Computed values

Task: estimate the HSE06 result for a (110)-oriented Tl2CdGeTe4 surface (I-42m) (terminated by half a layer of Tl over Te, from the bulk band edges).
Answer: E_vac − E_CBM 3.64 eV

Task: estimate the PBEsol result for a (100)-oriented Cd4SnSe5 surface (I4/mmm) (thickness t = 4.0 Å).
Answer: E_vac − E_CBM 4.01 eV